Simulation summary

In₆Cu₆Y (#71) by r2SCAN => L* (CIELAB colour) 83, CIELAB a* (+ red, − green) -1, CIELAB b* (+ yellow, − blue) -2, chroma (C*ab) 2
Al₂Ru₃La₅ (#199) by r2SCAN => L* (CIELAB colour) 80, CIELAB a* (+ red, − green) -1, CIELAB b* (+ yellow, − blue) 1, chroma (C*ab) 2